Computed values

Task: estimate the r²SCAN result for the 193Ir Mössbauer spectrum of Hf2RhIrAs2 (space group Pm).
Answer: average isomer shift relative to Ir metal 0.41 mm/s